DFT results

compound  space group  case  functional  result  measured
KErO2  R-3m  -  PBEsol+SOC  maximum local spin moment 2.711 μ_B; largest single-atom μ_orb (magnitude) 3.062 μ_B  -
tetragonal zirconium tetrafluoride  -  -  r²SCAN  enthalpy of formation -4.0 eV per atom  ZrF4 (monoclinic, C2/c): formation enthalpy -1911.3 kJ/mol (298 K)
YAgTe2  P3m1  at 300 kelvin  r2SCAN+rVV10  frequency below which phonons contribute 50% of κL in 100 nm grains 29 cm⁻¹; frequency below which phonons contribute 90% of κL in 100 nm grains 123 cm⁻¹  -
PNO  Cc  -  HSE06+BSE  EB of the lowest-lying direct exciton 1.685 eV; lowest bright exciton energy 5.807 eV; index of refraction n at a wavelength of 589 nm accounting for electron-hole attraction 1.816  -
Ba2NiH4  I4/mmm  -  HSE  calculated bandgap 1.2 eV  -
HfTi2S6  P-31m  (0001) biaxial strain, ε∥ = -1.5%, ε⊥ = 0  vdW-DF-cx  total energy per atom referenced to zero strain 5.291 meV/atom; ⟨σ∥⟩ (tension positive) -2.850 GPa  -
ZnBeSe2  Cm  holes  HSE06 + SOC  Seebeck coefficient at 600 K and a carrier concentration of 1e+18 cm⁻³ 565 uV/K; Seebeck coefficient at 600 K and a carrier concentration of 1e+19 cm⁻³ 370 uV/K; Seebeck coefficient at 600 K and a carrier concentration of 1e+20 cm⁻³ 198 uV/K; Seebeck coefficient at 600 K and a carrier concentration of 1e+21 cm⁻³ 85 uV/K  -
CaAu5  F-43m  -  r²SCAN  CIELAB lightness L* 79; a* coordinate in CIELAB color space 5; b* coordinate in CIELAB colour space -1; chroma in the CIE L*a*b* colour space 6  -